First-principles data

r²SCAN gives LaCo$_2$Ni$_3$ (space group Pmma) an energy above the convex hull of 93 meV per atom, an energy of cohesion of 4.64 eV/atom, a Fermi-level density of states of 0.62 per eV per atom, an unrenormalized Sommerfeld coefficient γ$_0$ of 8.76 mJ/(mol K²) and a density of 8.33 g cm⁻³.
r²SCAN gives ordered Zr$_2$Ga$_{0.5}$Al$_{0.5}$ (space group P4/mcc) an energy above the convex hull of 23 meV per atom, an energy of cohesion of 5.31 eV/atom, a Fermi-level density of states of 0.86 per eV per atom, an unrenormalized Sommerfeld coefficient γ$_0$ of 6.09 mJ/(mol K²) and a density of 6.18 g cm⁻³.
r²SCAN predicts that Lu3Ga5 (space group Pnma) has an energy above the convex hull of 0.0 meV per atom, an energy of cohesion of 4.06 eV/atom, a Fermi-level density of states of 0.45 per eV per atom, an unrenormalized Sommerfeld coefficient γ$_0$ of 8.40 mJ/(mol K²) and a density of 9.25 g cm⁻³.
r²SCAN gives Ca$_3$Y$_3$MgS$_8$ (space group R$\bar{3}$m) an energy above the convex hull of 29 meV per atom, an energy of cohesion of 5.22 eV/atom, a Fermi-level density of states of 0.20 per eV per atom, an unrenormalized Sommerfeld coefficient γ$_0$ of 6.9 mJ/(mol K²) and a density of 3.21 g cm⁻³.